Computed values

Crystal & Symmetry & System & Functional & Remark & Result & experiment \\
\hline
LaNi4Sn2 & I4/mcm & - & r²SCAN & - & volume-normalised absorption cross-section of a small spherical particle in water over 400–700 nm 16 μm²/μm³; volume-normalised absorption cross-section of a small spherical particle in water over 700–1350 nm 6.1 μm²/μm³ & - \\
C2/c MgGeO3(010) on I-42d CuPN2(110) & - & - & r²SCAN+rVV10 & - & work of separation 1.18 J m-2; minimum distance across the interface d$_{min}$ 1.68 angstrom; interfacial dipole -0.774 eV & - \\
trigonal TlCdInBr$_6$(11$\bar{2}$0) slab & P312, #149 & film thickness 7.0 Å & HSE & - & mean nearest-neighbour distance 2.629 angstrom; geometric slab thickness excluding atomic radii 6.356 angstrom; smallest interatomic separation 2.504 angstrom & - \\
monoclinic Mn$_2$Sn$_3$O$_8$(100) slab & C2/m, #12 & Mn-terminated, with 2 O beneath, from the bulk band edges & r²SCAN+U & - & conduction band minimum below the vacuum level 3.9 eV & - \\
tetragonal InGa$_4$As$_5$ & I$\bar{4}$, #82 & - & GGA-PBEsol & - & Debye temperature from elastic wave velocities 309.6 K & - \\
Y3CuGeSe7 & P63 & Se vacancy, site 6c at 0.09 0.57 0.75 & r²SCAN with HSE06 band edges & further charges may be stable & zero-phonon line for electron capture in charge state +2 1.21 eV; classical electron capture barrier for charge state +2 0.03 eV & - \\
orthorhombic C$_8$N$_2$F$_4$ & P2$_1$2$_1$2$_1$, #19 & - & HSE & - & theoretical minimum direct band gap 4.21 eV; theoretical electronic band gap E$_g$ with SOC included 4.21 eV & - \\
ramsdellite titanium dioxide & - & - & HSE & - & theoretical width of the largest electronic gap close to E$_F$ 4.136 eV; theoretical electronic gap between occupied and empty levels 4.136 eV & TiO2 (anatase, I41/amd): band gap 3.18 eV \\